Computed values

According to r2SCAN+U, barium iron fluoride (BaFeF<sub>5</sub>) (space group P2<sub>1</sub>/c) has a cell volume (Z = 8) of 857.4 Å³.